Crystal & Symmetry & Case & Theory & Remark & Result \\
\hline
Nb₄Co₃Ir & I4/mmm, No. 139 & -4.5% axial strain in the [110] direction & HSE06 & - & minimum optical phonon frequency ω_min at the Γ point (imaginary modes negative) 17.12 1/cm \\
ScNi & Pnma, No. 62 & - & r2SCAN & - & bare intraband plasma frequency ħω_p 3.76 eV; smallest eigenvalue of the unscreened plasma frequency tensor 2.91 eV; lowest-energy plasmon 14.17 eV; plasmonic figure of merit −ε′/ε″ at 633 nm 0.26; total solar absorptance of an opaque surface 40 %; visible light transmittance of a 10 nm film 27 % \\
3R-NbS2 & R3m & -0.5% biaxial strain in the (0001) plane & r2SCAN+D3(BJ) & - & out-of-plane strain normal to (0001) 0.128 % \\
NiMnS₃ & R3̄, No. 148 & - & r2SCAN & - & modulus of the manganese nuclear quadrupole coupling e²Qq/h 4.72 MHz; highest-frequency Mn NQR line 1.42 MHz; electric field gradient (EFG) V_zz at sulfur nuclei -5.45 ×10²¹ V/m²; η_Q(S) 0.19; modulus of the sulfur nuclear quadrupole coupling e²Qq/h 9.15 MHz; highest-frequency S NQR line 4.60 MHz \\
AgGaCl3Br & P1 & +2% uniaxial strain along [100] & r2SCAN & - & minimum optical phonon frequency ω_min at the Γ point (imaginary modes negative) 27.18 1/cm \\
P63/mmc La(0001) on P63/mmc Al5C3N(0001) & - & - & r2SCAN+rVV10 with HSE06 band edges & this method failed a lab check: a barrier's change between two metals on one substrate & Schottky barrier to the conduction band 0.287 eV; Schottky barrier to the valence band 2.01 eV \\
otavite (CdCO3) & R-3c & - & GW (G0W0@r2SCAN) & - & theoretical direct band gap 6.56 eV; quasiparticle renormalization factor Z at the VBM 0.79; spectral weight of the quasiparticle peak at the CBM 0.85; theoretical energy gap including spin-orbit interaction 5.65 eV; theoretical smallest same-k valence-to-conduction gap with SOC 6.54 eV \\
Sc₆MgIn & P4/mmm, No. 123 & - & r2SCAN & - & Sc-3d N(E_F) per eV per Sc atom 0.99; In-5s N(E_F) per eV per In atom 0.010; In-5p N(E_F) per eV per In atom 0.15 \\
K₂PtH₄ & P4₂/mnm, No. 136 & - & r2SCAN & - & K/G 2.02; longitudinal speed of sound 2.85 km s⁻¹; shear wave velocity 1.56 km s⁻¹; average sound velocity 1.74 km s⁻¹; Θ_D 197 K; amorphous limit of the lattice thermal conductivity 0.48 W/m-K \\
CdZnMnTe₃ & Imm2, No. 44 & - & r2SCAN+rVV10 & - & mean atoms-in-molecules (AIM) basin volume for Cd 24.0 Å^3; mean atoms-in-molecules (AIM) basin volume for Zn 17.2 Å^3; mean atoms-in-molecules (AIM) basin volume for Mn 17.2 Å^3; mean atoms-in-molecules (AIM) basin volume for Te 42.7 Å^3 \\
monoclinic YTaO₄(001) covered by tetragonal TiAl(101) & - & - & r2SCAN+rVV10 & - & shortest interatomic distance across the interface 1.98 Å; interface dipole (ID) 0.0127 eV \\
Ni₁₂PtSb₃ & P4/mmm, No. 123 & - & r2SCAN & - & magnitude of the spin contribution to the platinum magnetic moment in the presence of SOC 0.25 μ_B; total spin moment M_spin with spin–orbit coupling (SOC) 2.02 μB per formula unit \\
C₁₀H₂₄CdCl₂N₄S₂ & P1̄, No. 2 & - & r2SCAN+rVV10 & - & B_0 16 GPa \\
ordered ScOI₀.₅Br₀.₅ & C2/m, No. 12 & - & r2SCAN+rVV10 & - & mean atoms-in-molecules (AIM) basin volume for Sc 9.4 Å^3; mean atoms-in-molecules (AIM) basin volume for O 12.6 Å^3; mean atoms-in-molecules (AIM) basin volume for I 43.6 Å^3; mean atoms-in-molecules (AIM) basin volume for Br 37.4 Å^3 \\
Li₂PbSnSeS₃ & Cm, No. 8 & - & r2SCAN + SOC & - & valence-band spin-splitting energy 17 meV; linear-in-k valence-band spin-splitting parameter 0.08 eV Å; energy separation of the spin-split conduction bands 1100 meV \\
Nb₂CSe₂ & P3̄m1, No. 164 & - & r2SCAN+rVV10 & - & B_0 71 GPa \\